First-principles data

Q: What does DFT-r2SCAN give for MgCrV2O6 (R3)?
A: The unit-cell volume (hexagonal axes, Z = 3) is 294.0 Å³ and the volume per atom is 9.800 Å³.

Task: estimate the MACE-MPA-0 (machine-learned potential) result for V$_6$WMo (Amm2).
Answer: conventional cell volume 224.5 Å³ and number of formula units Z 2

Q: What does MACE-MPA-0 (machine-learned potential) give for rhombohedral GaLaO3 (R-3c)?
A: The volume of the conventional unit cell (hexagonal axes) is 363.9 Å³, the number of atoms in the cell is 30 and the volume per atom is 12.13 Å³.

Task: estimate the DFT-r2SCAN result for MgNbPt2 (P4/mmm).
Answer: cell volume V 63.28 Å³, number of atoms in the cell 4 and volume per atom 15.82 Å³

Task: estimate the PBE+D3 result for dicalcium ferrite (Pnma).
Answer: unit cell volume (Z = 4) 443.5 Å³ and volume per atom 12.32 Å³

Task: estimate the DFT-PBE result for V4N (Pm-3m).
Answer: unit cell volume (Z = 1) 61.04 Å³ and volume per atom 12.21 Å³

Task: estimate the DFT-r2SCAN result for Cd5TeS4 (I-4m2).
Answer: volume of the unit cell 542.0 Å³ and number of formula units Z 2

Task: estimate the DFT-PBEsol result for bismuth(III) sulfide (P2$_1$/m).
Answer: cell volume (Z = 2) 280.4 Å³ and volume per atom 28.04 Å³

Task: estimate the DFT-PBEsol result for Ca$_2$ScTaO$_6$ (Fm$\bar{3}$m).
Answer: unit cell volume 509.1 Å³ and number of formula units Z 4

Task: estimate the DFT-PBEsol result for Al$_6$CoNi$_2$ (P$\bar{3}$1m).
Answer: unit cell volume (Z = 1) 121.1 Å³ and volume per atom 13.46 Å³

Q: What does DFT-r2SCAN give for LaZnAlGe$_2$ (P3m1)?
A: The unit cell volume is 111.3 Å³ and the number of formula units Z is 1.

Task: estimate the r2SCAN+D4 result for CuTaS$_3$ (Pnma).
Answer: unit-cell volume 391.0 Å³, number of formula units Z 4 and volume per atom 19.55 Å³

Task: estimate the DFT-PBE result for HfSnNO (R3m).
Answer: cell volume V (hexagonal axes) 196.0 Å³, number of atoms in the cell 12 and volume per atom 16.33 Å³

Task: estimate the DFT-r2SCAN result for CaGe$_4$O$_9$ (P321).
Answer: volume of the conventional unit cell 514.5 Å³ and number of formula units Z 3

Task: estimate the r2SCAN+U result for Rb$_3$CePu$_2$O$_9$ (Cm).
Answer: unit cell volume (30 atoms) 498.9 Å³ and volume per atom 16.63 Å³

Task: estimate the DFT-PBEsol result for CaMg$_5$P$_4$ (P$\bar{3}$m1).
Answer: cell volume V (Z = 1) 201.7 Å³